Computed values

According to r2SCAN+rVV10, Ba₂CdPuS₅ in Cmc2₁ has a formation energy of -1.9 eV/atom.
At the r2SCAN level, CrB-type YSi in Cmcm shows a mean on site force constant (Y) of 128 N/m and a mean on site force constant (Si) of 122 N/m.
According to HSEsol+SOC, a (101̄1) slab of BaAl₂Ti₂O₈ in P3̄ (thickness t = 4.1 Å) has a calculated smallest direct gap of 5.575 eV.
At the r2SCAN level, elpasolite cesium sodium yttrium fluoride in Fm3̄m shows a strongest infrared line of 391 cm-1, a strongest infrared line's intensity of 949 km/mol, a total infrared intensity of 2021 km/mol and a highest polar longitudinal frequency of 453 cm-1.
At the HSE06 level, TiTaNi₂Al₄ in Pmm2 shows a density of states within about 0.2 eV of the Fermi level of 0.364 states/eV per atom.
According to r2SCAN, SrIrAl₂ in Cmcm has an interband ε2 (3 eV) of 6.3 and an interband ε2 (5 eV) of 5.0.
According to r2SCAN, Hf₃Zr₂Sb₂ in C2/m has an interband ε2 (0.5 eV) of 62, an interband ε2 (0.75 eV) of 36, an interband ε2 (1 eV) of 27, an interband ε2 (1.25 eV) of 24, an interband ε2 (1.5 eV) of 23 and an interband ε2 (2 eV) of 19.
According to r2SCAN, LaScS₃ in Pnma (temp. 300 K) has a cubic forces at classical thermal displacements percent of harmonic of 17, a four phonon percent of heat carrying phonons scattering of 9 and a tunnelling percent of conductivity of 12.